First-principles data

Q: What does r²SCAN shifted to the HSE06 gap give for Lu7GdO12 (space group I212121)?
A: The refractive index at 589 nm (along a) is 1.97, the refractive index at 589 nm (along b) is 1.96 and the refractive index at 589 nm (along c) is 1.97.

Q: What does r²SCAN+rVV10 shifted to the HSE06 gap give for Sr5As2OS (space group P4/mmm)?
A: The refractive index at 589 nm (across c) is 2.80 and the refractive index at 589 nm (along c) is 2.74.

Task: estimate the r²SCAN+U shifted to the HSE06 gap result for VTiO4 (space group I41md).
Answer: refractive index at 589 nm (across c) 2.72 and refractive index at 589 nm (along c) 2.69

Task: estimate the r²SCAN+rVV10 shifted to the HSE06 gap result for GaHgAgBr4 (space group I-4).
Answer: refractive index at 589 nm (across c) 2.23 and refractive index at 589 nm (along c) 2.51

Task: estimate the r²SCAN shifted to the HSE06 gap result for TlPaNpO6 (space group Imma).
Answer: refractive index at 589 nm (along a) 2.10, refractive index at 589 nm (along b) 2.06 and refractive index at 589 nm (along c) 2.10

Task: estimate the r²SCAN+rVV10 shifted to the HSE06 gap result for Rb3KCu2P2 (space group Pm).
Answer: refractive index at 589 nm (at 35° from a) 2.43, refractive index at 589 nm (at 52° from c) 2.83 and refractive index at 589 nm (along b) 3.08

Task: estimate the r²SCAN shifted to the HSE06 gap result for OsLa2O5 (space group I4/m).
Answer: refractive index at 589 nm (across c) 2.36 and refractive index at 589 nm (along c) 2.85

Task: estimate the r²SCAN shifted to the HSE06 gap result for ZnAgPS4 (space group I-4).
Answer: refractive index at 589 nm (across c) 2.43 and refractive index at 589 nm (along c) 2.38

Task: estimate the r²SCAN+rVV10 shifted to the HSE06 gap result for C5H8N2O (space group P-1).
Answer: refractive index at 589 nm (at 40° from b) 1.52, refractive index at 589 nm (at 42° from a) 1.59 and refractive index at 589 nm (at 27° from c) 1.79

Task: estimate the r²SCAN shifted to the HSE06 gap result for SrNa4Cl6 (space group Cmcm).
Answer: refractive index at 589 nm (along a) 1.65, refractive index at 589 nm (along b) 1.64 and refractive index at 589 nm (along c) 1.64

Q: What does r²SCAN+rVV10 shifted to the HSE06 gap give for Cs2RbAcCl6 (space group C2/m)?
A: The refractive index at 589 nm (along b) is 1.61, the refractive index at 589 nm (nearly perpendicular to the bc plane) is 1.61 and the refractive index at 589 nm (at 7° from c) is 1.62.

Q: What does r²SCAN shifted to the HSE06 gap give for PuSr2Li2N4 (space group C2/m)?
A: The refractive index at 589 nm (along b) is 0.75, the refractive index at 589 nm (at 9° from c) is 2.73 and the refractive index at 589 nm (nearly perpendicular to the bc plane) is 3.06.

Q: What does r²SCAN+rVV10 shifted to the HSE06 gap give for Ac2TmCs3Se6 (space group C2/m)?
A: The refractive index at 589 nm (perpendicular to the ab plane) is 2.26, the refractive index at 589 nm (along b) is 2.35 and the refractive index at 589 nm (along a) is 2.35.

Task: estimate the r²SCAN+rVV10 shifted to the HSE06 gap result for TlAu2P (space group I-42d).
Answer: refractive index at 589 nm (across c) 4.45 and refractive index at 589 nm (along c) 3.26

Task: estimate the r²SCAN+rVV10 shifted to the HSE06 gap result for C18H18Br2N2 (space group P21/c).
Answer: refractive index at 589 nm (along b) 1.64, refractive index at 589 nm (at 17° from c) 1.75 and refractive index at 589 nm (at 26° from a) 2.14

Q: What does r²SCAN+U shifted to the HSE06 gap give for CdNiS2O8 (space group P-3m1)?
A: The refractive index at 589 nm (across c) is 1.70 and the refractive index at 589 nm (along c) is 1.73.

Q: What does r²SCAN shifted to the HSE06 gap give for Gd3WO9B (space group P63)?
A: The refractive index at 589 nm (across c) is 2.07 and the refractive index at 589 nm (along c) is 2.11.

Task: estimate the r²SCAN+rVV10 shifted to the HSE06 gap result for MgCeNa2Se4 (space group P2/m).
Answer: refractive index at 589 nm (at 31° from c) 2.70, refractive index at 589 nm (along b) 3.35 and refractive index at 589 nm (at 12° from a) 3.39

Q: What does r²SCAN shifted to the HSE06 gap give for ThCrBaN4 (space group P21/m)?
A: The refractive index at 589 nm (nearly perpendicular to the ab plane) is 2.57, the refractive index at 589 nm (along b) is 2.63 and the refractive index at 589 nm (at 6° from a) is 2.82.

Task: estimate the r²SCAN+rVV10 shifted to the HSE06 gap result for C18H15NO2 (space group P-1).
Answer: refractive index at 589 nm (at 37° from c) 1.64, refractive index at 589 nm (at 17° from a) 1.95 and refractive index at 589 nm (at 16° from b) 2.12

Q: What does r²SCAN+rVV10 shifted to the HSE06 gap give for Rb2SeI2Cl4 (space group I4/m)?
A: The refractive index at 589 nm (across c) is 2.39 and the refractive index at 589 nm (along c) is 3.74.

Q: What does r²SCAN+U shifted to the HSE06 gap give for V2Tl3F7 (space group I4/mmm)?
A: The refractive index at 589 nm (across c) is 1.92 and the refractive index at 589 nm (along c) is 1.96.

Q: What does r²SCAN shifted to the HSE06 gap give for iron mononitride (FeN) (space group Pmmn)?
A: The refractive index at 589 nm (along a) is 5.57, the refractive index at 589 nm (along b) is 5.44 and the refractive index at 589 nm (along c) is 4.39.

Q: What does r²SCAN+rVV10 shifted to the HSE06 gap give for niobium trisulfide (NbS3) (space group P21/c)?
A: The refractive index at 589 nm (along c) is 2.99, the refractive index at 589 nm (along b) is 3.14 and the refractive index at 589 nm (along a) is 4.09.